Simulation summary

r2SCAN+rVV10 predicts that RbHg2InBr8 in P-1 has a cell volume V (12 atoms) of 397.9 Å³ and a volume per atom of 33.16 Å³.

DFT-PBEsol predicts that MgZn2O3 in P-3m1 has a unit-cell volume (Z = 1) of 57.68 Å³ and a volume per atom of 9.614 Å³.

DFT-PBEsol predicts that CaLa2Ru in P4/mmm has a cell volume of 122.3 Å³ and a number of formula units Z of 1.

DFT (LDA) gives Ba2ScLiO4 in P4/mmm a conventional cell volume of 128.8 Å³ and a number of formula units Z of 1.

vdW-DF-cx gives pilsenite (Bi4Te3) in R-3m a cell volume V (hexagonal axes) of 710.2 Å³, a number of atoms in the cell of 21 and a volume per atom of 33.82 Å³.

DFT-PBEsol predicts that zinc-blende AlP in F-43m has a unit cell volume of 164.3 Å³ and a number of atoms in the cell of 8.

DFT-PBEsol gives chalcopyrite ZnSiAs2 a volume of the unit cell of 341.7 Å³ and a number of atoms in the cell of 16.

r2SCAN+U+rVV10 gives LiVCl3 in C2/m a unit cell volume of 393.8 Å³, a number of atoms in the cell of 20 and a volume per atom of 19.69 Å³.